{"compound": "Ga2B2N3P", "space_group": "P3m1", "method": "r2SCAN+D3(BJ)", "volume of the unit cell [Å³]": 93.29, "number of formula units Z": 1}
{"compound": "Mg2TeSe", "space_group": "P-6m2", "method": "r2SCAN meta-GGA", "volume of the unit cell [Å³]": 93.80, "number of formula units Z": 1, "volume per atom [Å³]": 23.45}
{"compound": "SrNi2B2", "space_group": "Cmcm", "method": "r2SCAN meta-GGA", "volume of the unit cell [Å³]": 300.0, "number of formula units Z": 4}
{"compound": "AgNbCl6", "space_group": "R-3", "method": "r2SCAN+rVV10", "volume of the unit cell (hexagonal axes, Z = 3) [Å³]": 573.8}
{"compound": "K2CaMgAs2", "space_group": "P-4m2", "method": "LAK", "volume of the unit cell [Å³]": 179.7, "number of atoms in the cell": 6}
{"compound": "MgZn3STe3", "space_group": "Pm", "method": "DFT (PBEsol)", "volume of the unit cell [Å³]": 213.5, "number of formula units Z": 1}
{"compound": "Sc", "space_group": "Fm-3m", "method": "DFT (PBEsol)", "volume of the unit cell [Å³]": 94.33, "number of atoms in the cell": 4}
{"compound": "Ag2Cu2SeTe", "space_group": "P4mm", "method": "DFT (PBEsol)", "volume of the unit cell [Å³]": 108.6, "number of formula units Z": 1}
{"compound": "Cd2Hg3ZnS6", "space_group": "Cm", "method": "r2SCAN meta-GGA", "volume of the unit cell [Å³]": 593.5, "number of atoms in the cell": 24}
{"compound": "CsRbNaIrCl6", "space_group": "F-43m", "method": "MACE-MPA-0+D3(BJ) (machine-learned potential)", "volume of the unit cell [Å³]": 1074, "number of atoms in the cell": 40}
{"compound": "hexagonal K3As", "method": "PET-OMAD-S (machine-learned potential)", "volume of the unit cell (8 atoms) [Å³]": 291.9}
{"compound": "CoNi2Se4", "space_group": "C2/m", "method": "r2SCAN meta-GGA", "volume of the unit cell [Å³]": 228.1, "number of formula units Z": 2}
{"compound": "NaLaIn2Br6", "space_group": "R3", "method": "PET-OMAD-S (machine-learned potential)", "volume of the unit cell (hexagonal axes, Z = 3) [Å³]": 1063, "volume per atom [Å³]": 35.44}
{"compound": "C15 ZrFe2", "method": "r2SCAN meta-GGA", "volume of the unit cell [Å³]": 358.1, "number of formula units Z": 8, "volume per atom [Å³]": 14.92}
{"compound": "Ag3WO3F3", "space_group": "R3", "method": "r2SCAN meta-GGA", "volume of the unit cell (hexagonal axes, Z = 3) [Å³]": 420.8}
{"compound": "Ni2RhSn", "space_group": "C2/m", "method": "r2SCAN meta-GGA", "volume of the unit cell [Å³]": 217.1, "number of formula units Z": 4}
{"compound": "ZnIn2S2Se2", "space_group": "P1", "method": "r2SCAN+SOC", "volume of the unit cell [Å³]": 180.8, "number of formula units Z": 1, "volume per atom [Å³]": 25.82}
{"compound": "Rb2TeS4", "space_group": "C2/m", "method": "r2SCAN+rVV10", "volume of the unit cell (14 atoms) [Å³]": 403.2}
{"compound": "Pb2HgSnSe4", "space_group": "R-3m", "method": "r2SCAN meta-GGA", "volume of the unit cell (hexagonal axes, Z = 3) [Å³]": 656.9}
{"compound": "CdZnCl4", "space_group": "P2/m", "method": "PET-OMat-S+D3(BJ) (machine-learned potential)", "volume of the unit cell [Å³]": 140.0, "number of formula units Z": 1, "volume per atom [Å³]": 23.33}
{"compound": "Ga2AlSbAs2", "space_group": "P3m1", "method": "DFT (PBEsol)", "volume of the unit cell [Å³]": 149.3, "number of formula units Z": 1}
{"compound": "CsLi5S3", "space_group": "Pnnm", "method": "r2SCAN meta-GGA", "volume of the unit cell (36 atoms) [Å³]": 729.7}
{"compound": "Zr4ON4", "space_group": "I4/m", "method": "r2SCAN meta-GGA", "volume of the unit cell (18 atoms) [Å³]": 231.3}
{"compound": "K2TaNbSe6", "space_group": "P4/mmm", "method": "WC", "volume of the unit cell [Å³]": 261.4, "number of formula units Z": 1}